Computed values

- wurtzite SiC: r2SCAN volume of the unit cell 41.36 Å³, number of formula units Z 2, volume per atom 10.34 Å³
- V3OsBe3 (P6mm, no. 183): r2SCAN cell volume 78.96 Å³, number of formula units Z 1
- LaIr5Al2 (I4/mmm, no. 139): PET-OMat-S (machine-learned potential) volume of the conventional unit cell 254.9 Å³, number of formula units Z 2
- Ge5As4P25 (C2, no. 5): r2SCAN+rVV10 cell volume V (Z = 4) 2916 Å³
- RbTi2O4 (P-1, no. 2): r2SCAN unit cell volume 392.0 Å³, number of formula units Z 4, volume per atom 14.00 Å³
- TiW4 (C2/m, no. 12): PBEsol unit cell volume 156.0 Å³, number of atoms in the cell 10
- HfTe2 (P-3m1, no. 164): vdW-DF3-opt2 conventional cell volume (3 atoms) 88.68 Å³, volume per atom 29.56 Å³
- Li2RaGeSe4 (I-42m): sX-LDA unit cell volume 402.8 Å³, number of atoms in the cell 16
- Ba2Pt (P42/mnm): r2SCAN volume of the conventional unit cell 262.0 Å³, number of formula units Z 2
- MgZnHfO4 (Cm, no. 8): PBEsol volume of the conventional unit cell 180.2 Å³, number of atoms in the cell 14, volume per atom 12.87 Å³
- GaAg3 (P-6m2, no. 187): MS-PBEl volume of the unit cell (Z = 1) 67.60 Å³, volume per atom 16.90 Å³
- ScWN3 (P2_1/m, no. 11): r2SCAN volume of the unit cell 139.7 Å³, number of formula units Z 2